Computed values

formula, space group, case, method, remark, formation energy per atom [eV/atom], measured
RaHgAs2O7, P-1, -, r²SCAN, -, -1.64, -
Ag-Sn-In compound Ag4SnIn, P4/mmm, -, r²SCAN, -, 0.02, -
calcium lanthanum iridium silicide CaLaIr4Si4, P4/mmm, -, r²SCAN, -, -1.07, -
Fe2As3Se, Pm, -, r²SCAN, -, -0.18, -
CrPd5Au6, Immm, -, optPBE-vdW, not the ground state; doubtful: it includes the strain energy of another functional's geometry, -0.06, -
HfTa3SiC2, Cmcm, -, GGA-PBEsol, -, -0.69, -
HgTe, F-43m, -, "HSE06, corrected for spin-orbit coupling", -, -0.30, formation enthalpy -33.9 kJ/mol (298 K)
strontium tantalum sulfide SrTa2S6, P-31m, non-spin-polarized, r²SCAN, -, -1.38, -
tungsten vanadium tantalum carbide WV2TaC4, R3m, -, SOGGA11, -, -0.56, -
lanthanum zirconium oxide La6Zr3O2, I4/mmm, -, DFT-LDA, doubtful: it includes the strain energy of another functional's geometry, -0.66, -
Cs4Mg3Br4Cl6, I4/mmm, -, r²SCAN, -, -2.12, -
MnGe2Se4, R-3m, -, r²SCAN+rVV10, -, -0.43, -